First-principles data

[DFT (r2SCAN)] Ir1 O4 Ta1 (C2/c, no. 15): electron self-trapping energy = 0.16 eV, depth of the self-trapped electron's level = 1.02 eV
[DFT (r2SCAN)] Cu1 O3 Ta1 (R-3c, no. 167) (remark: no self-trapped carrier was found): electron self-trapping energy = 0.00 eV
[DFT (r2SCAN)] Cu1 K1 O1 (I4/mmm, no. 139) (remark: no self-trapped carrier was found): electron self-trapping energy = 0.00 eV